First-principles data

tetragonal Zr2CrNiIr2Al2 [P-4m2] | DFT (r2SCAN) | R at λ = 450 nm 46 % | R at λ = 550 nm 47 % | R at λ = 633 nm 50 % | R at λ = 650 nm 50 %
orthorhombic Co3Zn5 [Cmmm] | DFT (r2SCAN) | R at λ = 450 nm 48 % | R at λ = 550 nm 46 % | R at λ = 633 nm 45 % | R at λ = 650 nm 45 %
TiPdPtZn [F-43m] | DFT (r2SCAN) | R at λ = 450 nm 42 % | R at λ = 550 nm 40 % | R at λ = 633 nm 49 % | R at λ = 650 nm 51 %
tetragonal LaAuZnAl2 [I-4m2] | DFT (r2SCAN) | R at λ = 450 nm 57 % | R at λ = 550 nm 55 % | R at λ = 633 nm 51 % | R at λ = 650 nm 49 %
rhombohedral Fe3Al13 [R3c] | DFT (r2SCAN) | R at λ = 450 nm 54 % | R at λ = 550 nm 53 % | R at λ = 633 nm 56 % | R at λ = 650 nm 56 %
monoclinic Ca3Au8Si3 [C2/m] | DFT (r2SCAN) | R at λ = 450 nm 53 % | R at λ = 550 nm 59 % | R at λ = 633 nm 60 % | R at λ = 650 nm 60 %
monoclinic PdRhTe4 [P2/m] | r2SCAN+rVV10 | R at λ = 450 nm 62 % | R at λ = 550 nm 64 % | R at λ = 633 nm 64 % | R at λ = 650 nm 63 %
tetragonal Zr2AgZn2 [P4/mbm] | DFT (r2SCAN) | R at λ = 450 nm 50 % | R at λ = 550 nm 54 % | R at λ = 633 nm 57 % | R at λ = 650 nm 57 %
orthorhombic Nb12InAl3 [Pmmm] | DFT (r2SCAN) | R at λ = 450 nm 56 % | R at λ = 550 nm 58 % | R at λ = 633 nm 60 % | R at λ = 650 nm 60 %
antiperovskite Ho3AlC | DFT (r2SCAN) | R at λ = 450 nm 54 % | R at λ = 550 nm 46 % | R at λ = 633 nm 44 % | R at λ = 650 nm 43 %
tetragonal Pd12Cu3Sn [P4/mmm] | DFT (r2SCAN) | R at λ = 450 nm 61 % | R at λ = 550 nm 64 % | R at λ = 633 nm 67 % | R at λ = 650 nm 68 %
tetragonal Sr2NiPt3Ga4 [P-4m2] | DFT (r2SCAN) | R at λ = 450 nm 58 % | R at λ = 550 nm 62 % | R at λ = 633 nm 66 % | R at λ = 650 nm 66 %